Calculations on LaAl (Pm-3m) with r²SCAN yield a total magnetic moment per atom of 0.00 Bohr magnetons per atom.
With HSEsol, we obtain for tetragonal CsCd4P3 (P4/mmm) a total magnetic moment per atom of 0.00 Bohr magnetons per atom.